Computed values

| formula | space group | method | remark | result |
|---|---|---|---|---|
| As4La2MgRh3 | #115 | DFT-r2SCAN | - | energy above hull 74 meV/atom; cohesive energy 4.79 eV/atom; states at Fermi level 0.37 per eV per atom; unenhanced Sommerfeld coefficient 8.8 mJ/(mol K²); density 7.79 g/cm³ |
| Al3Mg3PdSn2 | #189 | DFT-r2SCAN | - | energy above hull 65 meV/atom; cohesive energy 3.24 eV/atom; states at Fermi level 0.18 per eV per atom; unenhanced Sommerfeld coefficient 3.69 mJ/(mol K²); density 4.60 g/cm³; formation energy with spin-orbit coupling -0.290 eV/atom |
| FeInO | #123 | r²SCAN+rVV10 | - | energy above hull 396 meV/atom; cohesive energy 4.14 eV/atom; states at Fermi level 0.38 per eV per atom; unenhanced Sommerfeld coefficient 2.73 mJ/(mol K²); density 6.20 g/cm³ |
| C3P3Ta4Zr2 | #15 | DFT-r2SCAN | - | energy above hull 34 meV/atom; cohesive energy 7.35 eV/atom; states at Fermi level 0.23 per eV per atom; unenhanced Sommerfeld coefficient 6.5 mJ/(mol K²); density 10.14 g/cm³; formation energy with spin-orbit coupling -0.996 eV/atom |
| Mg6AgAu3 | P21/m | DFT-r2SCAN | - | energy above hull 44 meV/atom; cohesive energy 2.78 eV/atom; states at Fermi level 0.29 per eV per atom; unenhanced Sommerfeld coefficient 6.7 mJ/(mol K²); density 7.67 g/cm³; formation energy with spin-orbit coupling -0.445 eV/atom |
| WRu2Zn | Fm-3m | DFT-r2SCAN | - | energy above hull 0.0 meV/atom; cohesive energy 5.68 eV/atom; states at Fermi level 0.11 per eV per atom; unenhanced Sommerfeld coefficient 1.08 mJ/(mol K²); density 13.36 g/cm³; formation energy with spin-orbit coupling -0.169 eV/atom |
| Na2PuS6Zr2 | #12 | DFT-r2SCAN | - | energy above hull 30 meV/atom; cohesive energy 4.96 eV/atom; states at Fermi level 0.33 per eV per atom; unenhanced Sommerfeld coefficient 8.6 mJ/(mol K²); density 4.33 g/cm³; formation energy with spin-orbit coupling -1.821 eV/atom |
| AuGeSi | Pmm2 | DFT-r2SCAN | - | energy above hull 84 meV/atom; cohesive energy 3.91 eV/atom; states at Fermi level 0.17 per eV per atom; unenhanced Sommerfeld coefficient 1.17 mJ/(mol K²); density 7.28 g/cm³; formation energy with spin-orbit coupling 0.076 eV/atom |
| BiFe6O2(PO4)6 | Pm | r²SCAN+U | - | energy above hull 51 meV/atom; states at Fermi level 0.17 per eV per atom; unenhanced Sommerfeld coefficient 15.2 mJ/(mol K²); density 3.94 g/cm³; formation energy with spin-orbit coupling -2.070 eV/atom |
| Ir3O16RuSr8 | #82 | DFT-r2SCAN | - | energy above hull 3 meV/atom; cohesive energy 5.36 eV/atom; states at Fermi level 0.04 per eV per atom; unenhanced Sommerfeld coefficient 2.8 mJ/(mol K²); density 7.01 g/cm³; formation energy with spin-orbit coupling -2.254 eV/atom |
| Bi2Li2NaPu | #164 | r²SCAN+rVV10 | - | energy above hull 0.0 meV/atom; cohesive energy 2.86 eV/atom; states at Fermi level 0.11 per eV per atom; unenhanced Sommerfeld coefficient 1.50 mJ/(mol K²); density 7.82 g/cm³; formation energy with spin-orbit coupling -0.639 eV/atom |
| Ge3La2Rh4Sc | #115 | DFT-r2SCAN | - | energy above hull 15 meV/atom; cohesive energy 5.52 eV/atom; states at Fermi level 0.53 per eV per atom; unenhanced Sommerfeld coefficient 12.5 mJ/(mol K²); density 8.28 g/cm³ |
| Ge2Sc | #63 | DFT-r2SCAN | - | energy above hull 21 meV/atom; cohesive energy 4.50 eV/atom; states at Fermi level 0.37 per eV per atom; unenhanced Sommerfeld coefficient 2.61 mJ/(mol K²); density 5.72 g/cm³ |
| ordered LaAgGe0.5Si0.5 | #156 | DFT-r2SCAN | - | energy above hull 2 meV/atom; cohesive energy 4.36 eV/atom; states at Fermi level 0.11 per eV per atom; unenhanced Sommerfeld coefficient 0.75 mJ/(mol K²); density 6.89 g/cm³ |
| Ba2PdPt3Sn4 | #115 | DFT-r2SCAN | - | energy above hull 1 meV/atom; cohesive energy 4.67 eV/atom; states at Fermi level 0.49 per eV per atom; unenhanced Sommerfeld coefficient 11.6 mJ/(mol K²); density 9.85 g/cm³; formation energy with spin-orbit coupling -0.826 eV/atom |
| Fe2Pd2Rh | #12 | DFT-r2SCAN | - | energy above hull 87 meV/atom; cohesive energy 4.70 eV/atom; states at Fermi level 0.59 per eV per atom; unenhanced Sommerfeld coefficient 6.95 mJ/(mol K²); density 10.25 g/cm³ |
| Pd3S4Sc | #223 | DFT-r2SCAN | - | energy above hull 113 meV/atom; cohesive energy 4.39 eV/atom; states at Fermi level 0.49 per eV per atom; unenhanced Sommerfeld coefficient 9.12 mJ/(mol K²); density 5.71 g/cm³ |
| Mo4VW4 | #69 | DFT-r2SCAN | - | energy above hull 7 meV/atom; cohesive energy 6.61 eV/atom; states at Fermi level 0.39 per eV per atom; unenhanced Sommerfeld coefficient 8.37 mJ/(mol K²); density 13.94 g/cm³; formation energy with spin-orbit coupling -0.042 eV/atom |
| C4Nb4Sc | #87 | DFT-r2SCAN | - | energy above hull 0.0 meV/atom; cohesive energy 7.44 eV/atom; states at Fermi level 0.20 per eV per atom; unenhanced Sommerfeld coefficient 4.32 mJ/(mol K²); density 6.73 g/cm³ |
| Ca2Ni4Sb3As | P-4m2 | DFT-r2SCAN | - | energy above hull 35 meV/atom; cohesive energy 3.90 eV/atom; states at Fermi level 0.52 per eV per atom; unenhanced Sommerfeld coefficient 12.2 mJ/(mol K²); density 6.64 g/cm³; formation energy with spin-orbit coupling -0.567 eV/atom |
| AlPd3Ti2 | #65 | DFT-r2SCAN | - | energy above hull 26 meV/atom; cohesive energy 4.88 eV/atom; states at Fermi level 0.70 per eV per atom; unenhanced Sommerfeld coefficient 9.84 mJ/(mol K²); density 8.08 g/cm³ |
| BaZn12 | I4/mmm | DFT-r2SCAN | - | energy above hull 109 meV/atom; cohesive energy 1.62 eV/atom; states at Fermi level 0.27 per eV per atom; unenhanced Sommerfeld coefficient 8.2 mJ/(mol K²); density 7.09 g/cm³ |
| Ag3HfZr | #129 | DFT-r2SCAN | - | energy above hull 19 meV/atom; cohesive energy 4.21 eV/atom; states at Fermi level 0.29 per eV per atom; unenhanced Sommerfeld coefficient 3.40 mJ/(mol K²); density 10.34 g/cm³; formation energy with spin-orbit coupling -0.077 eV/atom |
| Hg2Nd | #191 | DFT-r2SCAN | 4f levels left out | energy above hull 0.0 meV/atom; states at Fermi level 0.67 per eV per atom; unenhanced Sommerfeld coefficient 4.74 mJ/(mol K²); density 11.92 g/cm³; formation energy with spin-orbit coupling -0.569 eV/atom |